DFT results

Within r²SCAN, L12 Ni3Pt (Pm-3m) is found to have a V/N of 12 Å3/atom.

Within DFT-LDA, trigonal ordered Ta1.5Nb0.5TiC3 (P3m1) is found to have a V/N of 11 Å3/atom.

Within GGA-PBEsol, tetragonal ZrNb3Zn (P4mm) is found to have a V/N of 18 Å3/atom.

Within PET-OMat-S (machine-learned potential), tetragonal MgZn2S3 (I-4m2) (at 2 GPa) is found to have a V/N of 21 Å3/atom.

Within r2SCAN-L, tetragonal Y12AlSn3 (P4/mmm) is found to have a V/N of 28 Å3/atom.

tetragonal MgMn2Pd5 (I4/mmm) was studied in r²SCAN, where its V/N equals 15 Å3/atom.

Within HSE, rhombohedral Ba2SrCa3As6 (R32) is found to have a V/N of 31 Å3/atom.

Within r²SCAN, Tc5Ge3 (I4/mcm) is found to have a V/N of 14 Å3/atom.